Simulation summary

formula & space group & case & functional & result \\
\hline
Hf7ZrO16 & P-1 & - & DFT-r2SCAN & rms displacement along one axis at 0 K (Hf) 0.026 Å; rms displacement along one axis at 0 K (Zr) 0.031 Å; rms displacement along one axis at 0 K (O) 0.052 Å \\
monoclinic Rb$_{2}$Na$_{3}$ReO$_{6}$ & C2/m & Na antisite on the Rb site, in the growth that favours it most & r2SCAN with HSE06 band edges & formation energy with Fermi level in mid gap -0.02 eV \\